## InGaAl2O6 in C2/c, at 600 K
r²SCAN results
intragranular κ_lat along the a axis (grain size 100 nm): 2.6 W/(m K)
b-axis lattice thermal conductivity of a single 100 nm grain: 2.1 W/(m K)
κL along c in a single 100 nm grain: 3.5 W/(m K)

## VH in Cccm
RPA@r²SCAN results
heat of formation: -0.16 eV/atom

## Mg3Cu4P4 in Immm
r²SCAN results
interband contribution to ε2 at 0.5 eV: 14
interband contribution to ε2 at 0.75 eV: 7.5
interband contribution to ε2 at 1 eV: 7.4
interband contribution to ε2 at 1.25 eV: 7.5
interband contribution to ε2 at 1.5 eV: 5.5
interband contribution to ε2 at 2 eV: 7.2

## HfSc2Y in R3m
r²SCAN results
N(EF) with SOC: 0.84 per eV per atom
atomisation energy per atom including spin-orbit effects: 4.43 eV/atom

## antiperovskite Ca3SbN
r²SCAN results
wavenumber ν̃ of the most intense IR line: 322 cm^-1
infrared intensity IIR of the strongest IR-active phonon: 4253 km/mol
total infrared absorption intensity: 5041 km/mol
wavenumber of the highest-lying longitudinal polar phonon: 428 cm^-1

## SrMn2P2O8 in P-1, (100) facet, top layer SrMn, then O, O, O, O and MnPO3, from the bulk band edges
HSE06 results
CBM depth below vacuum: 1.71 eV

## Sc3MnSi3 in C2/m
r²SCAN results
plasma energy ħω_p: 1.54 eV
square root of the mean-square Fermi velocity: 1.65 ×10⁵ m/s
resistivity–mean free path product (ρλ): 38.2 ×10⁻¹⁶ Ω m²
ħω_p,min: 1.24 eV
largest principal value of ωp: 1.74 eV
ρλ product along the best axis: 30.7 ×10⁻¹⁶ Ω m²

## PtIr3Y2Si4 in P-4m2
r²SCAN results
electric field gradient Vzz at Y: 5.06 ×10²¹ V/m²
yttrium electric field gradient (EFG) asymmetry parameter: 0.14

## MoFe2Si in P4/mmm
r²SCAN results
intensity reflection coefficient at 450 nm: 52 %
intensity reflection coefficient at 550 nm: 58 %
intensity reflection coefficient at 633 nm: 59 %
intensity reflection coefficient at 650 nm: 59 %

## LaSr2SbO6 in P21/c, holes
r²SCAN+SOC results
Seebeck coefficient at 900 K and a carrier concentration of 1e+18 cm⁻³: 844 uV/K
Seebeck coefficient at 900 K and a carrier concentration of 1e+19 cm⁻³: 646 uV/K
Seebeck coefficient at 900 K and a carrier concentration of 1e+20 cm⁻³: 448 uV/K
Seebeck coefficient at 900 K and a carrier concentration of 1e+21 cm⁻³: 252 uV/K

## MgFe2RuC in P4/mmm
r²SCAN results
remark: metallic, and in good metals electrons carry most of the heat
K/G: 1.74
speed of longitudinal sound waves: 6.66 km s⁻¹
S-wave velocity VS: 3.80 km s⁻¹
average sound velocity: 4.23 km s⁻¹
characteristic Debye temperature Θ: 546 K
minimum lattice thermal conductivity κ_min: 1.5 W/(m K)

## C4N4S3 in P21/m, (100) surface
r²SCAN+rVV10 results
specific surface energy: 0.15 J m⁻²

## Ag(111)/Ti2InN(0001) junction
r²SCAN+rVV10 results
W_sep: 3.24 J m⁻²
shortest film–substrate distance: 2.61 Å
contact potential difference (CPD): -0.432 eV

## La3FeC3 in Cmcm, (001) surface, 10.9 Å film
HSE06 results
magnetic moment per atom: 0.27 μ_B/atom

## ZnAuCu6 in P-6m2
r²SCAN results
maximum ρλ over the transport axes: 9.08 ×10⁻¹⁶ Ω m²

## Ti3Mn2Au in P4/mmm
r²SCAN results
plasma energy ħω_p: 3.90 eV
square root of the mean-square Fermi velocity: 3.35 ×10⁵ m/s
resistivity–mean free path product (ρλ): 11.8 ×10⁻¹⁶ Ω m²
ħω_p,min: 1.77 eV
largest principal value of ωp: 4.61 eV
ρλ product along the best axis: 8.64 ×10⁻¹⁶ Ω m²

## SnZnP2O7 in P-1
r²SCAN results
average partial charge on zinc by Bader partitioning: 1.42 e
average partial charge on tin by Bader partitioning: 1.54 e
average partial charge on phosphorus by Bader partitioning: 3.88 e
average partial charge on oxygen by Bader partitioning: -1.53 e

## Pt4Si in P4/nmm, (001) facet, top layer 2 Pt, then 2 Pt and Si
r²SCAN results
WF: 5.84 eV

## Ca2Sr2As2O in I4/mmm, electrons
HSE06+SOC results
Seebeck coefficient at 600 K and a carrier concentration of 1e+18 cm⁻³: -442 uV/K
Seebeck coefficient at 600 K and a carrier concentration of 1e+19 cm⁻³: -248 uV/K
Seebeck coefficient at 600 K and a carrier concentration of 1e+20 cm⁻³: -93 uV/K

## Ni2O4B in Pnma
r²SCAN+U and HSE06 results
static dielectric constant ε0: 10.8

## CsAgCeBr5 in C2/c
r²SCAN+U results
heat of formation: -1.74 eV/atom

## a-NiSiBP (atomic ratio Ni:Si:B:P = 66:8:15:11)
r²SCAN results
remark: a learned potential made the glass
mass per unit volume: 7.466 g/cc
CN_avg: 11.127
mean bond distance: 2.386 Å
ΔEf: -0.301 eV/atom

## Cr2La2C3 in C2/m
r²SCAN results
cell volume per atom: 15.2 A^3/atom

## PdZr2N in R-3m
LDA results
heat of formation: -1.28 eV/atom